Calculated properties

1. KCdCO3F in P-6m2, No. 187: LDA unit cell volume (7 atoms) 93.79 Å³
2. β-thallium indium sulfide: r2SCAN+rVV10 unit cell volume 1727 Å³, number of formula units Z 16
3. hexagonal zinc telluride in P63mc, No. 186: PET-OMat-S (machine-learned potential) unit cell volume (Z = 2) 118.3 Å³
4. AcAgOSe in P4/nmm, No. 129: vdW-DF-cx unit cell volume (8 atoms) 164.0 Å³
5. CdMnS2 in P3m1: PBE unit cell volume (8 atoms) 192.7 Å³
6. Li3BN2 in P42/mnm: r2SCAN unit cell volume 111.1 Å³, number of atoms in the cell 12, volume per atom 9.260 Å³
7. Ru7Rh3 in P-6m2, No. 187: CHGNet 0.3.0 (machine-learned potential) unit cell volume (10 atoms) 140.2 Å³
8. chrysoberyl (beryllium aluminium oxide): revPBE+D3 unit cell volume 229.0 Å³, number of atoms in the cell 28
9. GeSi7 in I-42m: revTPSS unit cell volume 323.7 Å³, number of formula units Z 2, volume per atom 20.23 Å³
10. AsNbO4 in P-4m2, No. 115: PBEsol unit cell volume 64.88 Å³, number of formula units Z 1
11. PdOsS3 in P21/c: r2SCAN+rVV10 unit cell volume (20 atoms) 323.8 Å³, volume per atom 16.19 Å³
12. HgZn3S2Te2 in R3m, No. 160: LDA unit cell volume (hexagonal axes) 582.4 Å³, number of atoms in the cell 24
13. C16H8F4I2N2O2 in P-1: r2SCAN+rVV10 unit cell volume 419.9 Å³, number of formula units Z 1
14. RuWN2 in P3m1, No. 156: PBE unit cell volume 46.29 Å³, number of atoms in the cell 4, volume per atom 11.57 Å³
15. Rb2MnBrCl5 in I4mm, No. 107: r2SCAN+U+rVV10 unit cell volume 479.7 Å³, number of formula units Z 2
16. MoGaSb in I4mm: vdW-DF unit cell volume (Z = 2) 112.9 Å³
17. aluminium (Al): LAK unit cell volume 63.29 Å³, number of atoms in the cell 4
18. KNa2BiBr6 in R3, No. 146: PET-MAD-S 1.6 (machine-learned potential) unit cell volume (hexagonal axes) 1014 Å³, number of atoms in the cell 30
19. Ni3Sn3Sb in Cm, No. 8: PBE unit cell volume (14 atoms) 258.4 Å³, volume per atom 18.45 Å³
20. LiHg2TlSe4 in I-42m, No. 121: PBEsol unit cell volume (Z = 2) 446.3 Å³, volume per atom 27.90 Å³
21. BaAg4Cu3F12 in Im-3, No. 204: r2SCAN+U unit cell volume (Z = 2) 598.4 Å³, volume per atom 14.96 Å³
22. NbGeO4 in P2/c, No. 13: MACE-MPA-0 (machine-learned potential) unit cell volume (Z = 2) 132.2 Å³
23. TaMnS4 in P2/m: r2SCAN+rVV10 unit cell volume 120.1 Å³, number of formula units Z 1
24. ScHfAg6 in Pmm2: r2SCAN unit cell volume 144.0 Å³, number of atoms in the cell 8